Calculated properties

compound; symmetry; functional; result
PtFeMg2O6; R3, #146; r²SCAN+U; "fractional change in magnetic moment per fractional change in volume 0.29; K 167 GPa"
PbHCl3; P-1, #2; r²SCAN+rVV10 shifted to the HSE06 gap; "n(589 nm) at 34° from c 1.89; index of refraction at 39° to the a-axis for a wavelength of 589 nm 1.96; refractive index at 589 nm in a direction 30° from the b axis 2.03"